Simulation summary

Compound & Symmetry & Functional & Remark & Net magnetic moment per formula unit [μB] \\
\hline
AgCl$_{3}$ & R-3c & PBE & - & 0.00 \\
Mn2Si & F-43m & r2SCAN & - & 0.17 \\
BaLaFe$_{2}$O$_{6}$ & R32 & PBE & another spin order may be lower & 6.84 \\
GeP & P3m1 & r2SCAN+D4 & - & 0.00 \\
lithium metaborate (LiBO$_{2}$) & P4$_{1}$2$_{1}$2 & HSE06 & - & 0.00 \\
Co$_{7}$Pt$_{2}$B & Cmcm & r2SCAN & - & 13.36 \\
ruthenium(III) bromide (RuBr$_{3}$) & C2/m & r2SCAN+SOC & another spin order may be lower & 0.98 \\
CuZnMo$_{2}$O$_{8}$ & P1 & r2SCAN+U & - & 1.00 \\
Sc$_{2}$NbAlC$_{2}$ & P6$_{3}$/mmc & r2SCAN & - & 0.00 \\
Rh$_{2}$Se$_{3}$ & R-3c & r2SCAN & - & 0.00 \\
inverse Heusler Mn2CoAl & F-43m & HSEsol & doubtful & 2.0 \\
Ta$_{3}$Ni$_{4}$IrPt$_{2}$ & C2/m & r2SCAN & - & 0.00 \\
HfVS$_{4}$ & C2/m & r2SCAN & - & 1.01 \\
ZnReSiO$_{2}$N$_{2}$ & Cm & PBEsol & - & 0.00 \\
CsHgGa2I8 & P-3 & r2SCAN+rVV10 & - & 0.00 \\
V$_{4}$Rh$_{4}$Pd$_{5}$ & I4/m & r2SCAN & - & 3.35 \\
NaPr$_{3}$Te$_{4}$ & Pm-3m & r2SCAN+rVV10 & 4f moments left out & 0.00 \\
CoAg$_{2}$CuIn$_{2}$ & P3m1 & SOGGA & another spin order may be lower & 0.76 \\
L12 Ni$_{3}$Mn & - & PBEsol & - & 4.54 \\
Cd1 Co1 S2 & P$\bar{4}$m2 & HSE06 & not the ground state & 3.0 \\
Fe$_{5}$Ga$_{2}$Si & C2/m & r2SCAN & - & 12.71 \\
Mg$_{2}$MnPuO$_{6}$ & R3 & r2SCAN+U & - & 7.0 \\
Pd$_{3}$SeS$_{5}$ & P2$_{1}$ & r2SCAN+rVV10 & - & 0.00 \\
rock-salt mercury telluride & - & PBE & - & 0.00 \\